DFT results

## Sr(BrO3)2·H2O in C2/c
r²SCAN results
absolute value of the nuclear quadrupole coupling constant of hydrogen: 0.265 MHz
frequency of the uppermost H NQR line: 0.206 MHz
principal component of the electric field gradient at the bromine site: -45.9 ×10²¹ V/m²
ηQ(Br): 0.06
absolute value of the nuclear quadrupole coupling constant of bromine: 343 MHz
frequency of the uppermost Br NQR line: 172 MHz

## SrCu2GeSe4 in Ama2, Tb replacing Sr, in the growth limit that most favours this defect
r²SCAN with HSE06 band edges results
formation energy with the Fermi level at midgap: 1.31 eV

## B2S2O9 in C2, holes
HSE06 + SOC results
thermopower at 900 K for a doping level of 1e+18 cm⁻³: 843 uV/K
thermopower at 900 K for a doping level of 1e+19 cm⁻³: 644 uV/K
thermopower at 900 K for a doping level of 1e+20 cm⁻³: 446 uV/K
thermopower at 900 K for a doping level of 1e+21 cm⁻³: 250 uV/K

## V3Mo2Rh in P4/mmm
r²SCAN results
bulk modulus B0: 239 GPa